DFT (PBEsol) predicts that NbV₇Pd [Imm2, No. 44] has a conventional cell volume of 244.9 Å³ and a number of formula units Z of 2.
DFT (PBEsol) predicts that PbSi₉ [Imm2, No. 44] has a conventional cell volume of 430.4 Å³ and a number of formula units Z of 2.
DFT (r2SCAN) gives Ba₃Sr₃S₂Se₄ [C2, No. 5] a conventional cell volume (24 atoms) of 782.4 Å³.
DFT (r2SCAN) gives NaTl-type LiCd a conventional cell volume of 297.1 Å³ and a number of atoms in the cell of 16.
WC predicts that Cs₆KNaS₄ [I-42m, No. 121] has a conventional cell volume (24 atoms) of 943.8 Å³.
DFT-LDA predicts that NiAg [P6₃/mmc, No. 194] has a conventional cell volume of 52.51 Å³ and a number of atoms in the cell of 4.
MS-PBEl gives MgWF₆ [Fm-3m, No. 225] a conventional cell volume of 503.1 Å³, a number of atoms in the cell of 32 and a volume per atom of 15.72 Å³.
DFT (PBEsol) predicts that cubic Rb₂PtI₆ has a conventional cell volume (Z = 4) of 1384 Å³ and a volume per atom of 38.44 Å³.